Computed values

We ran r2SCAN+rVV10 on C17H16Cl2N2 (space group P-1) and found that its effective mass mn* for electrons 3° away from the a axis is 3.2 m0 and its effective electron mass at 8° to the b* axis is 13 m0.
We ran r2SCAN on In2WO6 (space group P212121) and found that its me* along b is 1.9 m0, its electron mass parallel to the a-axis is 2.1 m0 and its electron effective mass me* along the c direction is 5.9 m0.
We ran r2SCAN on SrHfTeO6 (space group P-31c) and found that its me* in the ab plane is 0.52 m0 and its electron effective mass me* along the c direction is 1.7 m0.
We ran r2SCAN+U+rVV10 on (NH4)2Mn(H2P2O7)2·2H2O (space group P-1) and found that its electron effective mass at 14° from [011] is 0.50 m0, its electron eff. mass (20° off the (100) normal) is 0.51 m0 and its electron effective mass at 24° from [1−11] is 0.53 m0.
We ran r2SCAN on K3SmSi2O7 (space group P63/mcm) and found that its me* in the ab plane is 0.63 m0 and its electron effective mass me* along the c direction is 0.53 m0.
When Ti3O(PO4)3 (space group P21/m) is calculated with r2SCAN+U, the me* along b is 3.0 m0.
When SrZnAsCl (space group R-3m) is calculated with r2SCAN+rVV10, the me* in the ab plane is 0.10 m0.
When KCeHg2Br8 (space group P-1) is calculated with r2SCAN+rVV10, the effective electron mass at 6° to the c direction is 0.46 m0, the effective mass mn* for electrons 5° away from the a axis is 0.75 m0 and the effective electron mass at 2° to the b* axis is 0.90 m0.